Calculated properties

| Formula | Space group | Method | Remark | Total magnetization per formula unit [Bohr magnetons] |
|---|---|---|---|---|
| Ti-Ir-Zn compound TiIrZn | Pnma | DFT (r2SCAN) | - | 0.00 |
| InGa2P3 | Imm2 | r²SCAN+rVV10 | - | 0.00 |
| Rb2InFeO4 (rubidium indium iron oxide) | P2_1/m | PBE+U | - | 0.00 |
| MnTiHfBa3O9 | P3m1 | DD-r²SCANH | another spin order may be lower | 3.0 |
| Ag3CuO4 (silver copper oxide) | C2/c | r²SCAN+U | - | 0.00 |
| Bi2MnMgS4Cl2 | C2/m | r²SCAN+rVV10 | not the ground state | 5.0 |
| NiZnV2O7 (nickel zinc vanadium oxide) | C2 | DFT (r2SCAN) | another spin order may be lower | 2.00 |
| CuRhF6 | R-3 | DFT-PBEsol | - | 2.0 |